Calculated properties

| crystal | space group | method | result |
|---|---|---|---|
| Li₂AgSb | F4̄3m, cubic | r2SCAN meta-GGA | unit-cell volume 287.6 Å³; number of formula units Z 4 |
| CuHgInI₆ | C2, monoclinic | r²SCAN+rVV10 | unit cell volume (Z = 4) 1565 Å³ |